Crystal, Symmetry, System, Theory, Lowest zone-center optical phonon frequency (negative if imaginary) [cm⁻¹]
Ba2LaTaO6, "R-3, #148", (10-10)-plane biaxial strain: -2.4%, MACE-MPA-0 (machine-learned potential), 72.69